## monoclinic Nb4Ta4Ti3 (C2/m)
r²SCAN results
volume of the unit cell (22 atoms): 390.9 Å³

## trigonal Pb3ZnMg2Se3Te3 (P31m)
HSE results
volume of the unit cell (12 atoms): 373.1 Å³

## trigonal Al2Ga3InP6 (P3m1)
LDA results
volume of the unit cell: 247.6 Å³
number of atoms in the cell: 12

## tetragonal Ga4Ru5Mn (P4/mmm)
r²SCAN results
volume of the unit cell (Z = 1): 134.4 Å³

## cubic Al2IrLi (Fm-3m)
LDA results
volume of the unit cell (16 atoms): 210.8 Å³
volume per atom: 13.18 Å³

## trigonal CSi5 (P-3m1)
GGA-PBEsol results
volume of the unit cell: 197.5 Å³
number of atoms in the cell: 12
volume per atom: 16.46 Å³

## tetragonal Al2FeO4 (I4_1/amd)
r2SCAN+U results
volume of the unit cell (Z = 4): 271.0 Å³
volume per atom: 9.680 Å³

## tetragonal TaZrC2 (P4/mmm)
optB86b-vdW results
volume of the unit cell (4 atoms): 47.73 Å³

## tetragonal AgLiF2 (P4/mmm)
r²SCAN results
volume of the unit cell (Z = 1): 52.16 Å³
volume per atom: 13.04 Å³

## hexagonal InZrMgC (P-6m2)
SevenNet-l3i5 (machine-learned potential) results
volume of the unit cell: 149.9 Å³
number of atoms in the cell: 8

## orthorhombic InCuTe2 (Pmn2_1)
r²SCAN results
volume of the unit cell (Z = 2): 243.6 Å³

## trigonal Sn2Si6CGe7 (P3m1)
GFN1-xTB (tight binding) results
volume of the unit cell: 359.6 Å³
number of atoms in the cell: 16

## orthorhombic SnMoTi (Cmcm)
r²SCAN results
volume of the unit cell (12 atoms): 214.2 Å³

## bcc Ti
GGA-PBE results
volume of the unit cell (2 atoms): 34.51 Å³

## tetragonal Ga2Pt2Ba (I4/mmm)
r²SCAN results
volume of the unit cell (Z = 2): 214.2 Å³

## Ga3P2As (P3m1)
GFN1-xTB (tight binding) results
volume of the unit cell (6 atoms): 137.8 Å³
volume per atom: 22.96 Å³

## cubic PbTm3C (Pm-3m)
PET-OMat-S (machine-learned potential) results
volume of the unit cell: 112.9 Å³
number of formula units Z: 1

## tetragonal MnLu2O4 (P4/ncc)
PBE+U results
volume of the unit cell: 366.8 Å³
number of atoms in the cell: 28
volume per atom: 13.10 Å³

## tetragonal SnCdNa2Se4 (I-4)
MACE-MPA-0 (machine-learned potential) results
remark: doubtful: it relaxed to a cell whose proportions differ from the given one's by over 8%
volume of the unit cell: 505.6 Å³
number of formula units Z: 2
volume per atom: 31.60 Å³

## PbHfO3 (C2/m)
HSE results
volume of the unit cell (Z = 4): 306.1 Å³

## cubic Fr2CdFeC6N6 (Fm-3m)
r²SCAN results
volume of the unit cell (64 atoms): 1235 Å³

## rhombohedral Ni6Mg4SiP (R-3m)
r²SCAN results
volume of the unit cell (hexagonal axes, Z = 3): 459.4 Å³
volume per atom: 12.76 Å³

## L12 Pt3Hf
r2SCAN+rVV10 results
volume of the unit cell (4 atoms): 63.65 Å³

## tetragonal TiCaO2S (P4/mmm)
LDA results
volume of the unit cell (Z = 1): 70.54 Å³

## cubic ReCdSr2O6 (Fm-3m)
SevenNet-l3i5 (machine-learned potential) results
volume of the unit cell (Z = 4): 575.5 Å³

## rhombohedral Mo2VN3 (R32)
LDA results
volume of the unit cell (hexagonal axes): 166.2 Å³
number of atoms in the cell: 18

## BeCd5Se2Te4 (P3m1)
PET-OMat-S (machine-learned potential) results
volume of the unit cell: 382.0 Å³
number of atoms in the cell: 12

## Ge2S3Se (P3m1)
MACE-MPA-0+D3(BJ) (machine-learned potential) results
volume of the unit cell: 122.6 Å³
number of atoms in the cell: 6
volume per atom: 20.43 Å³

## rhombohedral CrSc3O6 (R-3)
r²SCAN results
volume of the unit cell (hexagonal axes): 680.4 Å³
number of formula units Z: 6

## trigonal Ga3SbBi2 (P3m1)
GGA-PBEsol results
volume of the unit cell: 183.5 Å³
number of formula units Z: 1

## cubic PdPt7 (Fm-3m)
GGA-PBEsol results
volume of the unit cell (Z = 4): 478.4 Å³
volume per atom: 14.95 Å³

## tetragonal P2S2Te (I4/mmm)
r2SCAN-L results
volume of the unit cell: 202.3 Å³
number of atoms in the cell: 10